With r2SCAN, we obtain for Sc2PtAu (space group Pmc21) a volume-specific absorption cross-section σ_abs/V of a small sphere in H₂O (400–700 nm) of 18 μm²/μm³ and a volume-specific absorption cross-section σ_abs/V of a small sphere in H₂O (700–1350 nm) of 7.5 μm²/μm³.

With r2SCAN, we obtain for La2YRh4Sn3 (space group P-4m2, no. 115) a volume-specific absorption cross-section σ_abs/V of a small sphere in H₂O (400–700 nm) of 15 μm²/μm³ and a volume-specific absorption cross-section σ_abs/V of a small sphere in H₂O (700–1350 nm) of 6.6 μm²/μm³.